First-principles data

triclinic C₂₁H₁₇N (P1̄) / r2SCAN+rVV10 shifted to the HSE06 gap / n(589 nm) at 35° from c: 1.68 / index of refraction at 39° to the b-axis for a wavelength of 589 nm: 1.97 / index of refraction at 56° to the b-axis for a wavelength of 589 nm: 2.14